Compound  Symmetry  Theory  Result
Lu2MgSe4  Fd-3m  r2SCAN+rVV10  conventional cell volume 1484 Å³; number of formula units Z 8
Co2 Ge2 La1  I4/mmm  HSE  cell volume V 167.7 Å³; number of formula units Z 2
Ca2Fe2Ge2N  C2/m  SevenNet-l3i5 (machine-learned potential)  volume of the unit cell 233.7 Å³; number of atoms in the cell 14; volume per atom 16.70 Å³
Ga2 In1 S3  C2/c  r2SCAN+rVV10  cell volume 1111 Å³; number of atoms in the cell 48; volume per atom 23.15 Å³
15R-SiC  R3m  Vashishta (force field)  unit cell volume (hexagonal axes) 309.2 Å³; number of atoms in the cell 30; volume per atom 10.31 Å³
In1 Mn1 Pd1 Rh1  I4̄m2  r²SCAN  conventional cell volume (8 atoms) 125.1 Å³
MoRu5  Cmmm  PET-MAD-S 1.6 (machine-learned potential)  volume of the unit cell 167.1 Å³; number of formula units Z 2
As3 Bi7  Cm  GGA-PBE  conventional cell volume (20 atoms) 651.2 Å³; volume per atom 32.56 Å³
Cu1 Ni1 Ru1  P3m1  PET-OMat-S (machine-learned potential)  unit cell volume (3 atoms) 37.03 Å³
TiCu5Sb  P4/mmm  HSE  volume of the conventional unit cell (7 atoms) 107.0 Å³; volume per atom 15.29 Å³
Ag5 Al6 In1 Ti4  Fmmm  MACE-MPA-0 (machine-learned potential)  unit cell volume 1067 Å³; number of atoms in the cell 64
monoclinic NbTe₂  C2/m  r2SCAN+D3(BJ)  unit cell volume (Z = 6) 473.5 Å³; volume per atom 26.31 Å³
MgSc2Au  P4/mmm  GGA-PBEsol  unit cell volume 81.44 Å³; number of atoms in the cell 4
Hg1 Se2 Zn1  P3m1  Stillinger-Weber (force field)  unit cell volume 202.3 Å³; number of formula units Z 2
Cu4 S1 Te5 Zr2  Cm  PET-OMAD-S (machine-learned potential)  unit-cell volume 560.8 Å³; number of atoms in the cell 24
Al4 Li4 Nb4 O25 Ti2 W1  P1  r²SCAN  unit cell volume (40 atoms) 456.0 Å³
Ho1 In1  Pm3̄m  GGA-PBEsol  unit cell volume (2 atoms) 49.86 Å³; volume per atom 24.93 Å³
Ba1 Mo1 Se6 Sr2  P1  r²SCAN  volume of the unit cell (70 atoms) 2108 Å³; volume per atom 30.12 Å³
cubic CsPbBr3  Pm-3m  r²SCAN  conventional cell volume (5 atoms) 208.8 Å³
Ge1 In2 O7 Si1  Cm  GGA-PBE  volume of the conventional unit cell 284.3 Å³; number of formula units Z 2; volume per atom 12.92 Å³
Mg3 Se4 Zn1  Cmmm  GGA-PBEsol  cell volume V 315.9 Å³; number of atoms in the cell 16; volume per atom 19.74 Å³
Al1 Ni1 Sc2  Fm3̄m  r²SCAN  cell volume V 283.7 Å³; number of atoms in the cell 16; volume per atom 17.73 Å³
Ru1 Zn6  Fm3̄m  GGA-PBEsol  conventional cell volume (Z = 4) 411.2 Å³
CdMg2STe2  C222  vdW-DF  cell volume 349.7 Å³; number of formula units Z 2